First-principles data

When SnPbGe3Si3 (Pm) ((001)-plane biaxial strain: -1.6%) is calculated with r²SCAN, the min. optical phonon freq. at Γ (imag. as negative) is 39.87 cm-1.

We ran HSE06 on HfV5 (Cmmm) and found that its min. optical phonon freq. at Γ (imag. as negative) is 53.26 cm-1.

When W4Nb3Mo (Cm) ((001)-plane biaxial strain: +0.75%) is calculated with PET-MAD-S 1.6 (machine-learned potential), the min. optical phonon freq. at Γ (imag. as negative) is 124.4 cm-1.

When PbCd2ZnSe4 (Pm) (-1.2% biaxial strain in the (001) plane) is calculated with r²SCAN, the min. optical phonon freq. at Γ (imag. as negative) is 21.20 cm-1.

When In4N2PAs (I-4) (+3% biaxial strain in the (001) plane) is calculated with PET-OMAD-S (machine-learned potential), the min. optical phonon freq. at Γ (imag. as negative) is 70.08 cm-1.

When Ge7C (Amm2) ((001)-plane biaxial strain: -0.8%) is calculated with PET-MAD-S 1.6 (machine-learned potential), the min. optical phonon freq. at Γ (imag. as negative) is 62.98 cm-1.

When CuScSe2 (I-42d) is calculated with SG4, the min. optical phonon freq. at Γ (imag. as negative) is 28.22 cm-1.

When TiNb2Ge2 (P4/mbm) is calculated with PET-OMat-S (machine-learned potential), the min. optical phonon freq. at Γ (imag. as negative) is 107.8 cm-1.

We ran r²SCAN on LiSrP (P-6m2) (ε_biax = +2.4% in the (11-20) plane, all other strains zero) and found that its min. optical phonon freq. at Γ (imag. as negative) is 109.6 cm-1.

We ran BEEF-vdW on N (P6_3/mmc) (+4.5% strain along the [11-20] axis, no transverse cell relaxation) and found that its min. optical phonon freq. at Γ (imag. as negative) is -48.86 cm-1.

We ran GGA-PBEsol on GeTl2Se2O8 (R-3m) and found that its min. optical phonon freq. at Γ (imag. as negative) is -58.04 cm-1, its average high-frequency dielectric constant is 4.553, its orientationally averaged refractive index in the long-wavelength limit is 2.134 and its birefringence Δn (ne − no) is -0.002.

When chalcopyrite AgInTe2 is calculated with GGA-PBEsol, the min. optical phonon freq. at Γ (imag. as negative) is 30.56 cm-1.